Computed values

Formula; Symmetry; System; Theory; Remark; Result
ordered Ti₂In₀.₅Ga₀.₅; C2/m; -; BLYP; doubtful: the average over energy may be far from the value at the Fermi level itself, and can even change the other way; D(E) averaged from about 0.2 eV below to about 0.2 eV above EF 0.895 states/eV per atom
La2PtZn7; P-4m2; -; DFT-r2SCAN; -; "ε1 at 633 nm -9.4; imaginary relative permittivity (2nk) at 633 nm 14"
ScNiAs; Pnma; -; DFT-r2SCAN; -; "imaginary part of the interband dielectric function at 0.5 eV 17; imaginary part of the interband dielectric function at 0.75 eV 18; imaginary part of the interband dielectric function at 1 eV 24; imaginary part of the interband dielectric function at 1.25 eV 23; imaginary part of the interband dielectric function at 1.5 eV 24; imaginary part of the interband dielectric function at 2 eV 22"
BiRhSe; P2₁3; electrons as charge carriers; r²SCAN + spin-orbit coupling; The undoped crystal's own electrons and holes change the coefficient by 10 μV/K or more up to 10¹⁸ per cm³ at 300 K, up to 10²⁰ at 600 K and up to 10²⁰ at 900 K, and the second set's often at heavier doping and lower temperature too. Those values, of which some even have their sign reversed, hang on the gap, and on giving electrons and holes the same relaxation time. r2SCAN usually makes a gap too narrow. HSE06 gives these bands a gap of 0.54 eV; "thermoelectric power (TEP) at 600 K with doping of 1e+18 per cubic centimetre 89 μV/K; thermoelectric power (TEP) at 600 K with doping of 1e+19 per cubic centimetre -99 μV/K; thermoelectric power (TEP) at 600 K with doping of 1e+20 per cubic centimetre -313 μV/K; thermoelectric power (TEP) at 600 K with doping of 1e+21 per cubic centimetre -146 μV/K"
TeSe₂; P3m1; -; r²SCAN+D4; -; magnetic moment per atom 0.0 μB per atom
bcc wolfram; -; uniaxial strain ∥ [110]: -1.5%, transverse dimensions constant; GFN1-xTB (tight binding); -; "strain energy per atom 5.870 meV/atom; axial stress under uniaxial loading (tensile positive) -7.806 GPa"
Mg₂Zn₂In; P4/mbm; -; DFT-r2SCAN; -; "absolute value of eQV_zz/h at the zinc nucleus 7.82 MHz; position of the highest-frequency peak in the zinc NQR spectrum 2.34 MHz; EFG Vzz (In) 14.0 ×10²¹ V/m²; EFG asymmetry parameter η at the In site 0.00; absolute value of eQV_zz/h at the indium nucleus 261 MHz; position of the highest-frequency peak in the indium NQR spectrum 43.6 MHz"
manganese metastannate; Pnma; -; r²SCAN+U; -; absolute value of the spin moment μS at the Mn site (SOC included) 4.20 μB
Ac₂GeO₅; Pnma; -; DFT-r2SCAN; -; average volume per atom 14 Å^3/atom
HfPd₇Ga₂; I4/mmm; -; DFT-r2SCAN; -; formation enthalpy -0.7 eV per atom
BaAuZn₃; I4mm; -; DFT-r2SCAN; -; "unscreened Drude plasma frequency ħω_p 4.57 eV; smallest principal Drude plasma energy ħω_p 3.85 eV; lowest plasmon frequency 9.79 eV; quasi-static Q_LSPR (−ε1/ε2) at 633 nm 0.53; opaque-surface solar absorptance α_sol 31 %; luminous transmittance of a 10 nm thick film 25 %"
Y₁₁Ru₄In₉; Cmmm; -; DFT-r2SCAN; -; average volume per atom 24 Å^3/atom
NbNi5Pt6; Cmmm; -; DFT-r2SCAN; -; magnetic moment per atom 0.4 μB per atom
Ba₃Ni₂NpO₉; P3̄m1; -; r²SCAN+U; -; average volume per atom 14 Å^3/atom
Co₂MnGe(100)/Mg₂NF(001); -; -; r²SCAN+rVV10; -; "minimum interfacial distance 1.92 angstrom; interface dipole potential 1.81 eV"
Y₂CoB₁₀; Pbam; (201)-oriented surface, terminated by 2 B, with B beneath; DFT-r2SCAN; -; work function 4.3 eV